Q: What does r2SCAN meta-GGA give for orthorhombic BaRh2Ga2 intermetallic [Fddd]?
A: The interband imaginary permittivity ε″ at 0.5 eV is 56, the interband imaginary permittivity ε″ at 0.75 eV is 43, the interband imaginary permittivity ε″ at 1 eV is 28, the interband imaginary permittivity ε″ at 1.25 eV is 23, the interband imaginary permittivity ε″ at 1.5 eV is 24 and the interband imaginary permittivity ε″ at 2 eV is 20.

Q: What does r2SCAN meta-GGA give for hexagonal TiAgZn4 intermetallic [P6/mmm]?
A: The interband imaginary permittivity ε″ at 0.5 eV is 32, the interband imaginary permittivity ε″ at 0.75 eV is 27, the interband imaginary permittivity ε″ at 1 eV is 30, the interband imaginary permittivity ε″ at 1.25 eV is 23, the interband imaginary permittivity ε″ at 1.5 eV is 17 and the interband imaginary permittivity ε″ at 2 eV is 13.

Q: What does r2SCAN meta-GGA give for cubic nickel molybdenum telluride Ni3MoTe4 [P-43m]?
A: The interband imaginary permittivity ε″ at 3 eV is 10 and the interband imaginary permittivity ε″ at 5 eV is 9.6.

Q: What does r2SCAN meta-GGA give for β-Mn-type Mo3Re2C?
A: The interband imaginary permittivity ε″ at 3 eV is 23 and the interband imaginary permittivity ε″ at 5 eV is 15.

Task: estimate the r2SCAN meta-GGA result for orthorhombic Y2MgNi2 intermetallic [Immm].
Answer: interband imaginary permittivity ε″ at 0.5 eV 53, interband imaginary permittivity ε″ at 0.75 eV 44, interband imaginary permittivity ε″ at 1 eV 29, interband imaginary permittivity ε″ at 1.25 eV 24, interband imaginary permittivity ε″ at 1.5 eV 23 and interband imaginary permittivity ε″ at 2 eV 17

Task: estimate the r2SCAN meta-GGA result for orthorhombic TiRuPt intermetallic [Amm2].
Answer: interband imaginary permittivity ε″ at 0.5 eV 64, interband imaginary permittivity ε″ at 0.75 eV 39, interband imaginary permittivity ε″ at 1 eV 37, interband imaginary permittivity ε″ at 1.25 eV 37, interband imaginary permittivity ε″ at 1.5 eV 36 and interband imaginary permittivity ε″ at 2 eV 39

Task: estimate the r2SCAN meta-GGA result for tetragonal lanthanum palladium platinum phosphide La2PdPt3P4 [P-4m2].
Answer: interband imaginary permittivity ε″ at 3 eV 12 and interband imaginary permittivity ε″ at 5 eV 8.8

Q: What does r2SCAN meta-GGA give for hexagonal zirconium tin sulfide ZrSnS2 [P6_3/mmc]?
A: The interband imaginary permittivity ε″ at 0.5 eV is 11, the interband imaginary permittivity ε″ at 0.75 eV is 11, the interband imaginary permittivity ε″ at 1 eV is 18, the interband imaginary permittivity ε″ at 1.25 eV is 10, the interband imaginary permittivity ε″ at 1.5 eV is 9.1 and the interband imaginary permittivity ε″ at 2 eV is 7.6.

Q: What does r2SCAN+rVV10 give for monoclinic TaSbSe4 [C2/m]?
A: The interband imaginary permittivity ε″ at 3 eV is 8.1 and the interband imaginary permittivity ε″ at 5 eV is 12.

Q: What does r2SCAN meta-GGA give for orthorhombic TaPt2Cu intermetallic [Pmmn]?
A: The interband imaginary permittivity ε″ at 3 eV is 19 and the interband imaginary permittivity ε″ at 5 eV is 12.

Q: What does r2SCAN meta-GGA give for Mg2Rh5BeB2 [P4/mbm]?
A: The interband imaginary permittivity ε″ at 0.5 eV is 61, the interband imaginary permittivity ε″ at 0.75 eV is 38, the interband imaginary permittivity ε″ at 1 eV is 23, the interband imaginary permittivity ε″ at 1.25 eV is 16, the interband imaginary permittivity ε″ at 1.5 eV is 16 and the interband imaginary permittivity ε″ at 2 eV is 13.

Task: estimate the r2SCAN meta-GGA result for tetragonal Ag3Au12Zn intermetallic [P4/mmm].
Answer: interband imaginary permittivity ε″ at 0.5 eV 85, interband imaginary permittivity ε″ at 0.75 eV 23, interband imaginary permittivity ε″ at 1 eV 10, interband imaginary permittivity ε″ at 1.25 eV 5.9, interband imaginary permittivity ε″ at 1.5 eV 4.0 and interband imaginary permittivity ε″ at 2 eV 2.0

Q: What does r2SCAN meta-GGA give for PaMn2Si2C [P4/mmm]?
A: The interband imaginary permittivity ε″ at 0.5 eV is 73, the interband imaginary permittivity ε″ at 0.75 eV is 40, the interband imaginary permittivity ε″ at 1 eV is 32, the interband imaginary permittivity ε″ at 1.25 eV is 30, the interband imaginary permittivity ε″ at 1.5 eV is 25 and the interband imaginary permittivity ε″ at 2 eV is 16.

Q: What does r2SCAN+rVV10 give for CuAu-ordered copper indium selenide?
A: The interband imaginary permittivity ε″ at 3 eV is 4.0 and the interband imaginary permittivity ε″ at 5 eV is 7.9.

Task: estimate the r2SCAN meta-GGA result for Pd8Al2Se [C2/m].
Answer: interband imaginary permittivity ε″ at 0.5 eV 69, interband imaginary permittivity ε″ at 0.75 eV 42, interband imaginary permittivity ε″ at 1 eV 30, interband imaginary permittivity ε″ at 1.25 eV 23, interband imaginary permittivity ε″ at 1.5 eV 22 and interband imaginary permittivity ε″ at 2 eV 18

Q: What does r2SCAN meta-GGA give for PaTcPO [P4/nmm]?
A: The interband imaginary permittivity ε″ at 0.5 eV is 25, the interband imaginary permittivity ε″ at 0.75 eV is 35, the interband imaginary permittivity ε″ at 1 eV is 33, the interband imaginary permittivity ε″ at 1.25 eV is 31, the interband imaginary permittivity ε″ at 1.5 eV is 25 and the interband imaginary permittivity ε″ at 2 eV is 17.

Task: estimate the r2SCAN meta-GGA result for Ba2Pd4Sn3As [P-4m2].
Answer: interband imaginary permittivity ε″ at 3 eV 6.5 and interband imaginary permittivity ε″ at 5 eV 6.5

Q: What does r2SCAN meta-GGA give for orthorhombic MgHf6Rh5 intermetallic [Immm]?
A: The interband imaginary permittivity ε″ at 0.5 eV is 127, the interband imaginary permittivity ε″ at 0.75 eV is 67, the interband imaginary permittivity ε″ at 1 eV is 39, the interband imaginary permittivity ε″ at 1.25 eV is 28, the interband imaginary permittivity ε″ at 1.5 eV is 20 and the interband imaginary permittivity ε″ at 2 eV is 13.

Task: estimate the r2SCAN meta-GGA result for orthorhombic ZrPd2Zn intermetallic [Pmmn].
Answer: interband imaginary permittivity ε″ at 0.5 eV 39, interband imaginary permittivity ε″ at 0.75 eV 31, interband imaginary permittivity ε″ at 1 eV 28, interband imaginary permittivity ε″ at 1.25 eV 22, interband imaginary permittivity ε″ at 1.5 eV 18 and interband imaginary permittivity ε″ at 2 eV 20

Q: What does r2SCAN meta-GGA give for La2Pt4Al3Sn [P-4m2]?
A: The interband imaginary permittivity ε″ at 3 eV is 6.6 and the interband imaginary permittivity ε″ at 5 eV is 7.6.

Task: estimate the r2SCAN meta-GGA result for rhombohedral Mg4NiPt2 intermetallic [R-3m].
Answer: interband imaginary permittivity ε″ at 3 eV 8.5 and interband imaginary permittivity ε″ at 5 eV 3.9

Q: What does r2SCAN meta-GGA give for tetragonal BaMg6Tl2 intermetallic [P4/mmm]?
A: The interband imaginary permittivity ε″ at 3 eV is 7.4 and the interband imaginary permittivity ε″ at 5 eV is 1.9.

Task: estimate the r2SCAN meta-GGA result for orthorhombic strontium rhodium copper germanide Sr2Rh2CuGe3 [Amm2].
Answer: interband imaginary permittivity ε″ at 3 eV 11 and interband imaginary permittivity ε″ at 5 eV 6.7

Q: What does r2SCAN meta-GGA give for tetragonal TiRuRh6 intermetallic [P4/mmm]?
A: The interband imaginary permittivity ε″ at 3 eV is 23 and the interband imaginary permittivity ε″ at 5 eV is 5.7.

Q: What does r2SCAN meta-GGA give for tetragonal Mg3CuAg4 intermetallic [I4/mmm]?
A: The interband imaginary permittivity ε″ at 3 eV is 6.2 and the interband imaginary permittivity ε″ at 5 eV is 2.9.

Q: What does r2SCAN meta-GGA give for Mg4Co7P6 [Im-3m]?
A: The interband imaginary permittivity ε″ at 0.5 eV is 11, the interband imaginary permittivity ε″ at 0.75 eV is 16, the interband imaginary permittivity ε″ at 1 eV is 28, the interband imaginary permittivity ε″ at 1.25 eV is 32, the interband imaginary permittivity ε″ at 1.5 eV is 27 and the interband imaginary permittivity ε″ at 2 eV is 23.

Task: estimate the r2SCAN meta-GGA result for tetragonal ZrPd2 intermetallic [I4/mmm].
Answer: interband imaginary permittivity ε″ at 0.5 eV 29, interband imaginary permittivity ε″ at 0.75 eV 34, interband imaginary permittivity ε″ at 1 eV 29, interband imaginary permittivity ε″ at 1.25 eV 13, interband imaginary permittivity ε″ at 1.5 eV 8.3 and interband imaginary permittivity ε″ at 2 eV 9.5

Task: estimate the r2SCAN meta-GGA result for Ti4TaCo5 [P4/mmm].
Answer: interband imaginary permittivity ε″ at 0.5 eV 41, interband imaginary permittivity ε″ at 0.75 eV 31, interband imaginary permittivity ε″ at 1 eV 14, interband imaginary permittivity ε″ at 1.25 eV 14, interband imaginary permittivity ε″ at 1.5 eV 15 and interband imaginary permittivity ε″ at 2 eV 19

Task: estimate the r2SCAN meta-GGA result for monoclinic ordered Pt2Sn0.5Ge0.5 [C2/c].
Answer: interband imaginary permittivity ε″ at 3 eV 12 and interband imaginary permittivity ε″ at 5 eV 8.2

Q: What does r2SCAN meta-GGA give for tetragonal LaPdPtIn2 intermetallic [P4/nmm]?
A: The interband imaginary permittivity ε″ at 0.5 eV is 79, the interband imaginary permittivity ε″ at 0.75 eV is 57, the interband imaginary permittivity ε″ at 1 eV is 37, the interband imaginary permittivity ε″ at 1.25 eV is 17, the interband imaginary permittivity ε″ at 1.5 eV is 15 and the interband imaginary permittivity ε″ at 2 eV is 13.

Q: What does r2SCAN meta-GGA give for tetragonal neptunium manganese germanide NpMn2Ge2 [I4/mmm]?
A: The interband imaginary permittivity ε″ at 3 eV is 12 and the interband imaginary permittivity ε″ at 5 eV is 9.6.

Task: estimate the r2SCAN meta-GGA result for trigonal zirconium titanium carbide Zr2TiC3 [P-3m1].
Answer: interband imaginary permittivity ε″ at 0.5 eV 33, interband imaginary permittivity ε″ at 0.75 eV 33, interband imaginary permittivity ε″ at 1 eV 25, interband imaginary permittivity ε″ at 1.25 eV 20, interband imaginary permittivity ε″ at 1.5 eV 18 and interband imaginary permittivity ε″ at 2 eV 16